| crystal | space group | system | method | remark | result |
|---|---|---|---|---|---|
| Cu9Mg8Fe3Sb4O27 | P-62m | - | r2SCAN+U | - | stabilisation energy of non-collinear magnetic order with respect to the lowest-energy collinear order 22.4 meV per magnetic atom; energy lowering due to spin noncollinearity with the structure frozen 25.6 meV per magnetic atom; noncoplanar energy gain ΔE vs. the lowest collinear or coplanar spin arrangement 0.0 meV per magnetic atom; stabilization energy of the most stable spin configuration found, collinear or not, relative to the trial's own configuration 22.4 meV per magnetic atom; angle between the nearest non-collinear spins 120 degrees; net magnetic moment per magnetic atom with unconstrained spin directions 0.00 Bohr magnetons |
| Mg2TiPt9 | P4/mmm | - | r²SCAN | metallic, and in good metals electrons carry most of the heat | Pugh ratio (K/G) 2.24; longitudinal sound velocity v_L 4.56 km/s; transverse speed of sound 2.41 km/s; average acoustic velocity 2.70 km/s; Debye temperature θ_D 325 K; minimum lattice thermal conductivity 0.86 W/m-K |
| HfCo6Ga6 | Immm | - | r²SCAN | - | Hf 5d partial density of states at the Fermi level per eV per Hf atom 0.32; Co 3d partial density of states at the Fermi level per eV per Co atom 0.37; Ga 4s partial density of states at the Fermi level per eV per Ga atom 0.011; Ga 4p partial density of states at the Fermi level per eV per Ga atom 0.077 |
| Ba2YAmO6 | Fm-3m | - | r²SCAN | - | convex hull distance ΔE_hull 15 meV atom⁻¹; energy of cohesion 5.94 eV atom⁻¹; density 7.15 g/cm³; ΔH_f (incl. SOC) -3.247 eV atom⁻¹ |
| Y2CuO4 | I4/mmm | - | r2SCAN+U | - | atomic volume 12 Å³ per atom |
| LiZn3 | P63/mmc | - | r²SCAN | - | formation energy from the elements -0.2 eV atom⁻¹ |
| Mg3ZnO4 | R-3m | uniaxially strained by +1.6% along [1-100], zero transverse strain | HSE06+BSE | - | binding energy E_bind of the lowest momentum-direct exciton 0.560 eV; real part of the complex refractive index at 589 nm with excitonic effects 1.910 |
| P-6m2 NbN(10-10) on R-3m KPrS2(10-14) | - | - | r2SCAN+rVV10 with HSE06 band edges | this method failed a lab check: a barrier's change between two metals on one substrate; 4f levels left out | n-type Schottky barrier 1.69 eV; p-type Schottky barrier 1.39 eV |
| F-43m CdS(100) on C2/m Ga2O3(100) | - | - | r2SCAN+rVV10 with HSE06 band edges | - | valence band offset of CdS with respect to Ga2O3 1.91 eV; conduction band offset of CdS with respect to Ga2O3 -0.14 eV |
| Hf2Zr2RuRh3 | Cm | m/n superlattice, m = 2, n = 2 | PET-OMat-S (machine-learned potential) | - | atomic volume 18 Å³ per atom |
| CuTaF8 | P21/c | - | r2SCAN+rVV10 | - | maximum local magnetic moment 1.18 Bohr magnetons; volume magnetization μ_0M 0.00 T; energy gain of the FM state over the most stable alternative spin configuration -57 meV per magnetic atom |
| C15H12N2O3 | P21 | - | r2SCAN+rVV10 | - | elastic stiffness C11 17.1 GPa; elastic stiffness C12 8.7 GPa; elastic stiffness C13 7.9 GPa; elastic stiffness C22 14.9 GPa; elastic stiffness C23 7.7 GPa; elastic stiffness C33 18.2 GPa |